Simulation summary

crystal	space group	functional	result
tetragonal Rb2SrCdSb2	P-4m2	LDA	calculated E_g 0.40 eV
tetragonal Ca2MgCu3Ga4	P-4m2	r2SCAN	single-crystal elastic constant C11 93.9 GPa; single-crystal elastic constant C12 48.8 GPa; single-crystal elastic constant C13 59.7 GPa; single-crystal elastic constant C33 104 GPa; single-crystal elastic constant C44 38.8 GPa; single-crystal elastic constant C66 36.3 GPa